Within r²SCAN+rVV10, SiTe3 (Cc) is found to have an enthalpy of formation of 0.0 eV/atom.